We ran rev-vdW-DF2 on strontium hafnate (SrHfO$_{3}$) (Imma, no. 74) and found that its cell volume is 273.5 Å³, its number of atoms in the cell is 20 and its volume per atom is 13.67 Å³.
We ran GGA-PBEsol on Li$_{2}$NbO$_{6}$Ta (R3, no. 146) and found that its cell volume (hexagonal axes) is 315.3 Å³ and its number of formula units Z is 3.
We ran r2SCAN+D3(BJ) on Bi$_{2}$Sb$_{2}$SeTe$_{5}$ (Pm, no. 6) and found that its cell volume is 329.3 Å³, its number of formula units Z is 1 and its volume per atom is 32.93 Å³.
We ran SevenNet-0 (machine-learned potential) on ZnTa2O6 (P42/mnm) and found that its cell volume is 213.3 Å³, its number of formula units Z is 2 and its volume per atom is 11.85 Å³.